DFT results

HSE predicts that VMo2Ti (F-43m) has an electronic density of states near the Fermi level (within about 0.2 eV) of 1.049 states/eV per atom and a Fermi-surface average of vF of 5.338 10⁵ m/s.
HSE predicts that Pd5Ge (C2/m) has an electronic density of states near the Fermi level (within about 0.2 eV) of 0.380 states/eV per atom.
optB88-vdW gives Li3Ag5 (P4/mmm) an electronic density of states near the Fermi level (within about 0.2 eV) of 0.344 states/eV per atom.
v2-sregTM gives L12 PtFe3 (Pm-3m) (remark: doubtful: the cells may differ in a second way, such as a distortion that only some of them made, so their differences needn't come from the stated change) an electronic density of states near the Fermi level (within about 0.2 eV) of 1.087 states/eV per atom.
HSE03 gives a (100)-oriented surface of B19 RhMo (11.0 Å film) an electronic density of states near the Fermi level (within about 0.2 eV) of 0.735 states/eV per atom.
GGA-PBEsol predicts that ordered Mg0.5Zn0.5PbTe2 (P3m1) (on the lattice of MgHg2ZnTe4) has an electronic density of states near the Fermi level (within about 0.2 eV) of 0.107 states/eV per atom.
LDA predicts that a two-dimensional (2D) nanosheet of SnVS2Se2 (P2/m) (2 layers) (remark: doubtful: the cells may differ in a second way, such as a distortion that only some of them made, so their differences needn't come from the stated change) has an electronic density of states near the Fermi level (within about 0.2 eV) of 0.551 states/eV per atom, a spin polarisation of the electronic states near the Fermi level of 9.28 % and a largest local spin magnetic moment μ_spin of 0.359 μ_B.
rMS-RPBEl predicts that MnTaSe3 (P21/m) (at 4 GPa) has an electronic density of states near the Fermi level (within about 0.2 eV) of 0.466 states/eV per atom and a largest local spin magnetic moment μ_spin of 3.554 μ_B.